- WO3 (Ima2): hybrid DFT (HSE06) (remark: with a line 89% as strong at 84 cm⁻¹) HSE06 Raman shift of the most intense line above 50 cm⁻¹ 818 cm-1